Computed values

A Bi monovacancy in rooseveltite (bismuth orthoarsenate) (at the chemical potential limit most favorable to the defect) was studied in r2SCAN with HSE06 band edges, where its E_f(q = +1, EF = E_VBM) equals 3.72 eV, its E_f(q = 0, EF = E_VBM) equals 5.69 eV, its E_f(q = -1, EF = E_VBM) equals 6.64 eV, its E_f(q = -2, EF = E_VBM) equals 7.70 eV and its E_f(q = -3, EF = E_VBM) equals 9.06 eV.
Within r2SCAN with HSE06 band edges, Co incorporated on the Zn sublattice in wurtzite zinc monoselenide (P6₃mc) (at the chemical potential limit most favorable to the defect) is found to have an E_f(q = +1, EF = E_VBM) of 0.12 eV, an E_f(q = 0, EF = E_VBM) of 0.04 eV and an E_f(q = -1, EF = E_VBM) of 2.23 eV.
Within r2SCAN+rVV10 with HSE06 band edges, a Te monovacancy in CdMg₂Te₃ (Cc) (Wyckoff position 4a at (0.37, 0.09, 0.12), chemical potentials most favourable to the defect) (remark: further charges may be stable) is found to have an E_f(q = +2, EF = E_VBM) of -0.16 eV, an E_f(q = +1, EF = E_VBM) of 1.47 eV, an E_f(q = 0, EF = E_VBM) of 2.19 eV, an E_f(q = -1, EF = E_VBM) of 4.47 eV and an E_f(q = -2, EF = E_VBM) of 6.75 eV.
Ni incorporated on the Na sublattice in Na₃BP₂ (P2₁/c) (Wyckoff 4e, fractional coordinates (0.26, 0.71, 0.18), defect formation energy minimized over allowed chemical potentials) was studied in r2SCAN with HSE06 band edges, where its E_f(q = +3, EF = E_VBM) equals 1.99 eV, its E_f(q = +2, EF = E_VBM) equals 1.35 eV, its E_f(q = +1, EF = E_VBM) equals 1.19 eV, its E_f(q = 0, EF = E_VBM) equals 1.98 eV, its E_f(q = -1, EF = E_VBM) equals 3.60 eV and its E_f(q = -2, EF = E_VBM) equals 6.40 eV.
Sn incorporated on the Bi sublattice in CdBiS₂Br (C2/m) (at the chemical potential limit most favorable to the defect) was studied in r2SCAN with HSE06 band edges (remark: further charges may be stable), where its E_f(q = +1, EF = E_VBM) equals -0.43 eV, its E_f(q = 0, EF = E_VBM) equals 0.77 eV and its E_f(q = -1, EF = E_VBM) equals 1.82 eV.
Within r2SCAN with HSE06 band edges, Sr incorporated on the Ag sublattice in InBi₂AgS₅ (Cmc2₁) (at the chemical potential limit most favorable to the defect) is found to have an E_f(q = +1, EF = E_VBM) of 0.24 eV and an E_f(q = 0, EF = E_VBM) of 2.10 eV.
Within r2SCAN with HSE06 band edges, F incorporated on the O sublattice in Dion–Jacobson Ta₃Ba₂CsO₁₀ (Wyckoff site 2h, x = 0.5, y = 0.5, z = 0.1, growth conditions giving the lowest defect formation energy) (remark: Its formation energy is below zero at every Fermi level, so either the crystal takes up this defect in bulk, or a competing phase that would limit it isn't listed) is found to have an E_f(q = +1, EF = E_VBM) of -3.50 eV and an E_f(q = 0, EF = E_VBM) of -0.12 eV.
Within r2SCAN with HSE06 band edges, a N monovacancy in calcium thiocyanate (C2/c) (chemical potential limit: equilibrium with host decomposition phases) is found to have an E_f(q = +1, EF = E_VBM) of 1.41 eV, an E_f(q = 0, EF = E_VBM) of 3.47 eV, an E_f(q = -1, EF = E_VBM) of 6.72 eV, an E_f(q = -2, EF = E_VBM) of 9.74 eV and an E_f(q = -3, EF = E_VBM) of 13.87 eV.
K on Ba's site in BaYCuTe2Se (Cmcm) (in the growth that favours it most) was studied in r2SCAN+rVV10 with HSE06 band edges, where its E_f(q = 0, EF = E_VBM) equals 0.67 eV and its E_f(q = -1, EF = E_VBM) equals 0.70 eV.
F incorporated on the O sublattice in In₃PO₄ (P6₃) (Wyckoff 6c, x = 0.13, y = 0.55, z = 0.62, in the chemical potential limit that most favors the defect) was studied in r2SCAN with HSE06 band edges, where its E_f(q = +1, EF = E_VBM) equals 0.67 eV, its E_f(q = 0, EF = E_VBM) equals 1.70 eV and its E_f(q = -1, EF = E_VBM) equals 1.86 eV.
A H interstitial defect in ZrSi₂O₆ (C2/c) (at the chemical potential limit most favorable to the defect) was studied in r2SCAN with HSE06 band edges (remark: further charges may be stable), where its E_f(q = +1, EF = E_VBM) equals -2.36 eV and its E_f(q = -1, EF = E_VBM) equals 7.14 eV.
Within r2SCAN with HSE06 band edges, a Sc monovacancy in ScCoSm₂O₆ (P2₁/c) (at the chemical potential limit most favorable to the defect) is found to have an E_f(q = -3, EF = E_VBM) of 7.35 eV.
Within r2SCAN with HSE06 band edges, a Ca-on-Ge antisite defect in CaGeSiO₅ (C2/c) (at the chemical potential limit most favorable to the defect) is found to have an E_f(q = -1, EF = E_VBM) of 6.54 eV and an E_f(q = -2, EF = E_VBM) of 8.86 eV.
Within r2SCAN with HSE06 band edges, Cr incorporated on the Ge sublattice in Ca₄GeP₄ (P4₂/nmc) (at the chemical potential limit most favorable to the defect) (remark: further charges may be stable) is found to have an E_f(q = +2, EF = E_VBM) of -0.17 eV, an E_f(q = +1, EF = E_VBM) of -0.20 eV and an E_f(q = 0, EF = E_VBM) of 0.17 eV.
Within r2SCAN with HSE06 band edges, Zr incorporated on the Sc sublattice in ScY₃O₆ (Cmc2₁) (at the chemical potential limit most favorable to the defect) is found to have an E_f(q = +1, EF = E_VBM) of -3.81 eV, an E_f(q = 0, EF = E_VBM) of 0.63 eV and an E_f(q = -1, EF = E_VBM) of 5.61 eV.
Within r2SCAN with HSE06 band edges, Ba on Cs's site in CsMgH3 (R-3m) (site 6c at 0 0 0.21, in equilibrium with the phases into which the crystal would decompose) (remark: further charges may be stable) is found to have an E_f(q = +1, EF = E_VBM) of -2.25 eV and an E_f(q = -1, EF = E_VBM) of 5.99 eV.